DFT results

At the DFT-r2SCAN level, the 197Au Mössbauer parameters of Cr4AuS8 (space group F-43m, No. 216) shows an Au quadrupole splitting of 0.00 mm/s. According to DFT-r2SCAN, the 197Au Mössbauer spectrum of Mg2AuGa (space group Fm-3m) has an Au quadrupole splitting of 0.00 mm/s.